AgAlTe2 (110) [I-42d] on InGaSb2 (112) [P-4m2] [zincblende (110)], lattice match 2; r2SCAN+rVV10 (remark: not checked against measurements); valence offset (film less substrate) -0.73 eV; conduction offset (film less substrate) 1.00 eV
Co4Ir3 in P-1, no. 2; DFT-r2SCAN; formation energy 0.08 eV per atom
MnAl in Pmma; DFT-r2SCAN; states at the Fermi level 0.40 per eV per atom
lisiguangite (BiCuPtS3); r2SCAN + spin-orbit coupling (remark: The undoped crystal's own electrons and holes change the coefficient by 10 μV/K or more up to 10¹⁹ per cm³ at 600 K and up to 10²⁰ at 900 K, and the second set's often at heavier doping and lower temperature too. Those values, of which some even have their sign reversed, hang on the gap, and on giving electrons and holes the same relaxation time. r2SCAN usually makes a gap too narrow); undoped conductivity over relaxation time (300 K) 0.00027 ×10¹⁸ per Ω m s; undoped conductivity over relaxation time (600 K) 0.071 ×10¹⁸ per Ω m s; undoped conductivity over relaxation time (900 K) 0.55 ×10¹⁸ per Ω m s
Bi2MnTe4 in R-3m, no. 166, (0001) facet, Te-terminated, with Bi beneath; r2SCAN+rVV10; outer atoms move out from slab middle (Te) -0.02 Å
fergusonite LaNbO4 in C2/c, no. 15, holes in the valence band; HSE06 + spin-orbit coupling; highest power factor over relaxation time (300 K) 16 ×10¹⁰ W/(m K² s); highest power factor over relaxation time (600 K) 28 ×10¹⁰ W/(m K² s); highest power factor over relaxation time (900 K) 33 ×10¹⁰ W/(m K² s)
Ag2Bi2PdO6 in C2/m; r2SCAN shifted to the HSE06 gap; computed onset above band gap 0.29 eV; onset of direct absorption at 10 per μm 2.21 eV; direct absorption at 589 nm 5.8 per μm; efficiency of an ideal solar cell 0.5 μm thick by direct absorption 23.1 %
ZrGeO4 in I41/a, -1% biaxial strain in the (001) plane; GLLB-SC; mean electron effective mass 0.89 electron masses